Calculated properties

- Zr3C2Sb in #194: r²SCAN E above hull 0.0 meV/atom, atomization energy per atom 6.76 eV/atom, N(E_F) 0.36 per eV per atom, γ_bare 5.10 mJ/(mol K²), theoretical density 7.11 g/cm3, heat of formation with spin-orbit effects included -0.953 eV/atom
- Sc4AuSiN in Cmcm: r²SCAN E above hull 97 meV/atom, atomization energy per atom 5.25 eV/atom, N(E_F) 0.43 per eV per atom, γ_bare 7.14 mJ/(mol K²), theoretical density 5.42 g/cm3, heat of formation with spin-orbit effects included -1.125 eV/atom